First-principles data

Task: estimate the PBE+U result for Rb3MnNi2F9 in P63/mmc.
Answer: unit cell volume (Z = 2) 461.4 Å³ and volume per atom 15.38 Å³

Task: estimate the r2SCAN result for K1 Se6 Th2 in No. 71.
Answer: cell volume V 523.4 Å³ and number of atoms in the cell 18

Q: What does r2SCAN give for LiCoPd2 in P-6m2?
A: The volume of the unit cell is 54.68 Å³ and the number of formula units Z is 1.

Task: estimate the r2SCAN result for Co2 Mg3 Y2 in No. 12.
Answer: unit cell volume 287.5 Å³ and number of formula units Z 2

Task: estimate the r2SCAN result for Mn3FePt2 in Cmmm.
Answer: unit-cell volume (12 atoms) 169.1 Å³

Task: estimate the PBE result for Cd1 Se2 Zn1 in No. 156.
Answer: unit cell volume 319.0 Å³ and number of formula units Z 3

Task: estimate the r2SCAN+D4 result for Bi1 La1 O2 Te1 in No. 156.
Answer: volume of the conventional unit cell 108.8 Å³ and number of formula units Z 1

Task: estimate the PET-MAD-S 1.6 (machine-learned potential) result for Ta4 Ti3 in No. 191.
Answer: unit cell volume (Z = 1) 123.7 Å³

Q: What does r2SCAN give for Ge7 Pd16 Sc6 in No. 225?
A: The volume of the conventional unit cell (116 atoms) is 1886 Å³.

Q: What does PBE give for rock-salt hafnium monocarbide?
A: The volume of the unit cell is 98.60 Å³ and the number of formula units Z is 4.

Q: What does PET-OMat-S (machine-learned potential) give for orthorhombic lanthanum yttriate?
A: The cell volume (Z = 4) is 309.1 Å³ and the volume per atom is 15.46 Å³.

Task: estimate the r2SCAN result for LaY in Pmmn.
Answer: unit cell volume (4 atoms) 140.8 Å³ and volume per atom 35.21 Å³

Task: estimate the WC result for Mg3 S1 Se2 Sn1 Te1 in No. 8.
Answer: volume of the conventional unit cell (Z = 2) 370.7 Å³

Task: estimate the rVV10 result for Hf1 Te6 Ti1 Zr1 in No. 149.
Answer: conventional cell volume 272.6 Å³, number of formula units Z 1 and volume per atom 30.28 Å³

Task: estimate the PET-MAD-S 1.6+D3(BJ) (machine-learned potential) result for ordered MoSe1.5Te0.5 in No. 26.
Answer: unit cell volume (12 atoms) 263.2 Å³

Task: estimate the r2SCAN+rVV10 result for palladium diselenide in No. 205.
Answer: unit-cell volume (12 atoms) 238.9 Å³